Simulation summary

Q: What does GGA-PBE give for CaNiGeH (space group P4/nmm, #129)?
A: The unit-cell volume is 123.7 Å³ and the number of atoms in the cell is 8.

Task: estimate the r2SCAN+D3(BJ) result for Ir2CuPt (space group Fm-3m).
Answer: unit cell volume (Z = 4) 222.0 Å³

Task: estimate the GGA-PBEsol result for Si4GeSn3 (space group Cmm2, #35).
Answer: conventional cell volume 404.6 Å³ and number of formula units Z 2

Task: estimate the r2SCAN meta-GGA result for Ba8RhAu2Sn intermetallic (space group P2/m, #10).
Answer: unit cell volume (12 atoms) 591.0 Å³ and volume per atom 49.25 Å³

Q: What does WC give for the titanium hafnium oxide TiHf2O6 (space group P-31m, #162)?
A: The unit cell volume (Z = 1) is 102.5 Å³.

Task: estimate the HSE06+D3 result for Zr2Sn2S5Se3 (space group P3m1).
Answer: volume of the conventional unit cell 292.6 Å³ and number of formula units Z 1

Task: estimate the DFT-LDA result for CsRbSn2O3 (space group R-3m).
Answer: unit cell volume (hexagonal axes, 21 atoms) 492.2 Å³

Q: What does r2SCAN meta-GGA give for FeZn7 intermetallic (space group Fm-3m, #225)?
A: The cell volume (32 atoms) is 433.9 Å³.

Task: estimate the r2SCAN meta-GGA result for the calcium zinc molybdenum oxide CaZnMo2O8 (space group I-4, #82).
Answer: unit-cell volume (24 atoms) 284.5 Å³

Q: What does r2SCAN meta-GGA give for the barium palladium silicide BaPd12Si6 (space group R-3m, #166)?
A: The cell volume V (hexagonal axes) is 935.4 Å³ and the number of atoms in the cell is 57.

Task: estimate the r2SCAN+SOC result for MoRu2Cu (space group P4/mmm).
Answer: conventional cell volume 54.64 Å³ and number of formula units Z 1

Q: What does r2SCAN+rVV10 give for the sodium tin selenide Na2SnSe3 (space group Cmc21, #36)?
A: The volume of the conventional unit cell (Z = 4) is 730.8 Å³.

Q: What does r2SCAN+rVV10 give for TaI4Br (space group P-1)?
A: The cell volume V is 453.0 Å³, the number of atoms in the cell is 12 and the volume per atom is 37.75 Å³.

Task: estimate the r2SCAN meta-GGA result for the potassium technetium oxide KTcO4 (space group Pnma, #62).
Answer: unit cell volume 400.6 Å³ and number of formula units Z 4

Task: estimate the r2SCAN+rVV10 result for the potassium thallium lead sulfide KTlPb2S3 (space group P21/m, #11).
Answer: volume of the conventional unit cell (14 atoms) 405.0 Å³

Q: What does r2SCAN+D4 give for BiTeI (space group P3m1, #156)?
A: The unit cell volume (Z = 1) is 117.1 Å³.

Task: estimate the HISS result for NbRh intermetallic (space group P4/mmm, #123).
Answer: unit-cell volume (2 atoms) 30.63 Å³ and volume per atom 15.32 Å³

Task: estimate the r2SCAN meta-GGA result for TiNbRh6In4 intermetallic (space group Fmmm, #69).
Answer: conventional cell volume 781.9 Å³, number of atoms in the cell 48 and volume per atom 16.29 Å³

Task: estimate the r2SCAN+rVV10 result for t-ZrO2.
Answer: cell volume V 67.20 Å³ and number of atoms in the cell 6

Q: What does TPSS give for zinc-blende CdTe (space group F-43m)?
A: The unit cell volume is 288.7 Å³, the number of atoms in the cell is 8 and the volume per atom is 36.09 Å³.

Q: What does PET-OMat-S+D3(BJ) (machine-learned potential) give for the rubidium palladium sulfide Rb2PdS2 (space group Immm, #71)?
A: The unit cell volume (10 atoms) is 257.7 Å³ and the volume per atom is 25.77 Å³.

Q: What does GFN1-xTB (tight binding) give for α-Sn (space group Fd-3m, #227)?
A: The cell volume is 275.5 Å³ and the number of atoms in the cell is 8.

Q: What does GGA-PBE give for BiAsO4 (space group Cmmm, #65)?
A: The cell volume (Z = 2) is 159.4 Å³.

Q: What does GGA-PBE give for wurtzite GaP (space group P63mc, #186)?
A: The cell volume V (Z = 2) is 83.54 Å³.